Simulation summary

compound	symmetry	system	theory	result
TlFeBr3	Pnma	-	r2SCAN+U+rVV10	net magnetic moment μ 0.00 μ_B/atom
hexagonal GaN	-	substitutional C on the N site neighboring substitutional Fe on the Ga site	hybrid DFT (HSE06)	pairing energy (Fermi energy at mid-gap, positive means attraction) 0.02 eV; pairing energy (Fermi energy at the conduction band edge, positive means attraction) -0.47 eV; pairing energy (neutral pair from neutral constituents, positive means attraction) 0.83 eV